## orthorhombic Pt-Fe-Cu compound Pt3Fe3Cu2 in Cmmm, on the lattice of Ni3Fe3Cu2
r2SCAN results
magnetic moment per atom: 1.27 Bohr magnetons per atom